Simulation summary

Within DFT (PBEsol), P6ReV3W2 (P-31m) is found to have a unit cell volume (12 atoms) of 161.0 Å³. quartz-type gallium orthoarsenate was studied in DFT (r2SCAN), where its unit cell volume (18 atoms) equals 247.5 Å³. Within DFT (PBEsol), zincblende indium(III) antimonide is found to have a unit cell volume of 274.9 Å³ and a number of atoms in the cell of 8. MgO6Si2Zn (R3) was studied in SevenNet-0 (machine-learned potential), where its unit cell volume (hexagonal axes) equals 275.8 Å³, its number of atoms in the cell equals 30 and its volume per atom equals 9.192 Å³.